DFT results

When CuAl (space group No. 123) is calculated with DFT (PBE), the unit cell volume (2 atoms) is 27.00 Å³. When boron diselenide (space group No. 62) is calculated with DFT (r2SCAN), the volume of the unit cell (Z = 8) is 661.2 Å³ and the volume per atom is 27.55 Å³. When Mg3Sb2As4 (space group C2/m) is calculated with r²SCAN+rVV10, the cell volume V (Z = 2) is 432.5 Å³. We ran DFT (r2SCAN) on Sn₄Au₂Pd (space group No. 166) and found that its cell volume (hexagonal axes, 21 atoms) is 483.0 Å³. We ran HISS+SOC on Ta3Si4 (space group I4/mmm) and found that its cell volume V (14 atoms) is 209.2 Å³. We ran DFT (PBEsol) on ZrPdAuPb (space group F-43m) and found that its unit cell volume is 308.5 Å³, its number of atoms in the cell is 16 and its volume per atom is 19.28 Å³. When PbCdPt (space group No. 74) is calculated with DFT (LDA), the unit cell volume is 248.5 Å³, the number of formula units Z is 4 and the volume per atom is 20.71 Å³. We ran MACE-MPA-0+D3(BJ) (machine-learned potential) on GaYO₃ (space group No. 167) and found that its unit-cell volume (hexagonal axes) is 334.7 Å³ and its number of atoms in the cell is 30. We ran r²SCAN+rVV10 on Pb₂CaAs₂ (space group No. 164) and found that its conventional cell volume is 145.1 Å³ and its number of formula units Z is 1. When Ge₁₅As₈Te₃Br (space group No. 223) is calculated with r²SCAN+rVV10, the unit cell volume (Z = 2) is 1203 Å³. We ran MACE-MPA-0 (machine-learned potential) on epsilon-SnCu₃ (space group No. 59) and found that its cell volume V is 115.4 Å³ and its number of formula units Z is 2. When Cu₅Pd₂Rh (space group No. 139) is calculated with DFT (r2SCAN), the unit-cell volume is 203.4 Å³ and the number of atoms in the cell is 16. When Sc₆GeAs₃P₂ (space group No. 12) is calculated with DFT (r2SCAN), the unit cell volume is 480.0 Å³, the number of formula units Z is 2 and the volume per atom is 20.00 Å³. We ran SevenNet-l3i5 (machine-learned potential) on TaCoIr (space group Imma) and found that its unit-cell volume is 172.2 Å³ and its number of atoms in the cell is 12. We ran hybrid DFT (HSE06) on AgNaIn2Te4 (space group I-42m) and found that its unit-cell volume (16 atoms) is 577.0 Å³ and its volume per atom is 36.06 Å³. We ran PET-MAD-S 1.6 (machine-learned potential) on Zr (space group Ibam) (remark: doubtful: it relaxed to a cell whose proportions differ from the given one's by over 8%) and found that its cell volume V is 278.9 Å³, its number of atoms in the cell is 12 and its volume per atom is 23.24 Å³. When Zn₂Ta₃N (space group No. 213) is calculated with DFT (r2SCAN), the conventional cell volume (24 atoms) is 335.5 Å³. We ran r²SCAN+rVV10+SOC on ZnHg₂MgS₄ (space group No. 121) and found that its volume of the conventional unit cell is 367.4 Å³ and its number of formula units Z is 2. We ran DFT (r2SCAN) on SnFeAg₂S₄ (space group No. 42) and found that its unit cell volume is 730.7 Å³ and its number of formula units Z is 4. When potassium hypomanganate (space group No. 121) is calculated with r²SCAN+U, the unit-cell volume (16 atoms) is 292.2 Å³. We ran DFT (PBEsol) on cubic Laves phase Ir₂Zr and found that its volume of the conventional unit cell is 397.1 Å³ and its number of atoms in the cell is 24. When DyPt2In (space group P63/mmc) is calculated with r²SCAN+rVV10, the conventional cell volume is 158.3 Å³ and the number of formula units Z is 2. We ran DFT (PBEsol) on NaHf2Ta2Al13Si (space group P4/nmm) and found that its unit-cell volume (38 atoms) is 634.6 Å³. We ran r²SCAN+rVV10 on BiThPo (space group No. 139) and found that its unit cell volume is 389.4 Å³ and its number of atoms in the cell is 12. When Pt₃ScB (space group No. 99) is calculated with DFT (r2SCAN), the unit cell volume (Z = 1) is 75.05 Å³. When K₅H₄F (space group No. 166) is calculated with DFT (r2SCAN), the volume of the conventional unit cell (hexagonal axes) is 649.0 Å³, the number of atoms in the cell is 30 and the volume per atom is 21.63 Å³. We ran rVV10 on TaNbS₃Te (space group No. 156) and found that its volume of the unit cell is 131.4 Å³ and its number of formula units Z is 1. We ran HSEsol on Be5Sb2SiTe4 (space group P-4m2) and found that its volume of the conventional unit cell (Z = 1) is 271.0 Å³. When Al₂In₂NAs₃ (space group No. 160) is calculated with DFT (LDA), the volume of the conventional unit cell (hexagonal axes, 24 atoms) is 519.9 Å³. We ran DFT (r2SCAN) on NbTi₂NiN₅ (space group No. 12) and found that its unit-cell volume (Z = 4) is 348.1 Å³. We ran r²SCAN+rVV10 on diaboleite (Pb₂CuO₄H₄Cl₂) and found that its unit cell volume (Z = 1) is 185.9 Å³. We ran SevenNet-l3i5 (machine-learned potential) on CaPd3Si2 (space group P6/mmm) and found that its volume of the conventional unit cell (Z = 1) is 103.9 Å³.